| Formula | Symmetry | Functional | Result |
|---|---|---|---|
| NpSc<sub>3</sub>Rb<sub>3</sub>S<sub>8</sub> | R-3m | r2SCAN+rVV10 | cohesive energy 4.96 eV/atom; density 3.77 g/cm³; formation energy with spin-orbit coupling -1.996 eV/atom |
| ZnSr<sub>5</sub> | P4/mmm | r²SCAN | cohesive energy 1.78 eV/atom; density 2.99 g/cm³ |
| RhBa<sub>6</sub>N | C2/m | r2SCAN+rVV10 | cohesive energy 3.27 eV/atom; density 4.47 g/cm³ |
| MgLa<sub>3</sub> | P4/mmm | r²SCAN | cohesive energy 3.42 eV/atom; density 5.34 g/cm³ |